DFT results

crystal  space group  theory  modulus of rigidity [GPa]  elastic modulus [GPa]  Poisson's ratio  ρ_calc [g/cm3]  bulk modulus under hydrostatic loading [GPa]  universal anisotropy
PdInIrO6  P-31c  DFT (r2SCAN)  68.0  181  0.33  8.13  167  0.37